Computed values

HSE06 predicts that monoclinic As$_{3}$Fe$_{2}$Pt$_{2}$SbZr$_{4}$ in C2 has a volume of the conventional unit cell of 438.0 Å³ and a number of formula units Z of 2.
PBEsol gives rhombohedral Ta$_{4}$W$_{3}$ in R-3m a volume of the conventional unit cell (hexagonal axes) of 361.7 Å³ and a number of atoms in the cell of 21.
PBEsol predicts that orthorhombic Pt$_{5}$Ta in Cmmm has a volume of the conventional unit cell of 183.6 Å³ and a number of atoms in the cell of 12.
r2SCAN+rVV10 gives orthorhombic As$_{2}$InRb$_{3}$ in Ibam a volume of the conventional unit cell of 864.5 Å³, a number of atoms in the cell of 24 and a volume per atom of 36.02 Å³.
HSE03+SOC predicts that Ba4LiZn in P4/mmm has a volume of the conventional unit cell (6 atoms) of 286.6 Å³.
r2SCAN+rVV10 predicts that triclinic CoS$_{6}$Ta$_{2}$ in P-1 has a volume of the conventional unit cell (Z = 2) of 351.9 Å³ and a volume per atom of 19.55 Å³.
HSE06+D3 gives rhombohedral COS in R3m a volume of the conventional unit cell (hexagonal axes) of 194.2 Å³ and a number of formula units Z of 3.
r2SCAN+rVV10 predicts that AgSe2Br in P21/c has a volume of the conventional unit cell (16 atoms) of 422.2 Å³.
r²SCAN gives monoclinic Cl$_{6}$GaKNaRb in P2$_{1}$ a volume of the conventional unit cell of 547.6 Å³ and a number of atoms in the cell of 20.
PBEsol predicts that FeGa in Pm-3m has a volume of the conventional unit cell of 23.24 Å³ and a number of formula units Z of 1.
PET-OMAD-S (machine-learned potential) gives monoclinic AsCd$_{2}$P$_{2}$SbSn$_{2}$ in C2 a volume of the conventional unit cell of 445.0 Å³ and a number of formula units Z of 2.
r²SCAN predicts that orthorhombic In$_{3}$Nb$_{12}$Pd in Pmmm has a volume of the conventional unit cell (Z = 1) of 293.3 Å³.
HISS predicts that Co2AgAl2 in Cm (remark: doubtful) has a volume of the conventional unit cell (10 atoms) of 145.0 Å³.
r²SCAN gives monoclinic AgGaO$_{8}$SSe in Cm a volume of the conventional unit cell (24 atoms) of 306.9 Å³.
WC gives tetragonal NaORb in P4/nmm a volume of the conventional unit cell of 133.2 Å³, a number of formula units Z of 2 and a volume per atom of 22.20 Å³.
r²SCAN predicts that Na5Li3Ti5O14 in P1 has a volume of the conventional unit cell of 285.9 Å³ and a number of formula units Z of 1.
HSE06 predicts that tetragonal MgTiZr$_{2}$ in P4/mmm has a volume of the conventional unit cell of 86.68 Å³ and a number of formula units Z of 1.
HSE06 gives trigonal CPbSiSn in P3m1 a volume of the conventional unit cell (Z = 1) of 87.89 Å³.
vdW-DF-C09 predicts that tetragonal CdHg$_{2}$Te$_{4}$Zn in I-4 has a volume of the conventional unit cell of 517.2 Å³ and a number of formula units Z of 2.
r²SCAN gives ScVRh4Ga2 in P4/mmm a volume of the conventional unit cell (Z = 1) of 113.9 Å³.
PET-OMAD-S (machine-learned potential) predicts that PbGe in P63mc has a volume of the conventional unit cell of 126.7 Å³ and a number of atoms in the cell of 4.
PBEsol gives tetragonal Cu$_{2}$MgS$_{2}$Se in I-4m2 a volume of the conventional unit cell (Z = 2) of 235.1 Å³.
r2SCAN+rVV10 predicts that orthorhombic Cs$_{2}$PdSb$_{2}$ in Cmcm has a volume of the conventional unit cell of 768.2 Å³ and a number of atoms in the cell of 20.
r2SCAN+U predicts that Mn2Ti3SnO12 in C2/m has a volume of the conventional unit cell of 384.8 Å³ and a number of formula units Z of 2.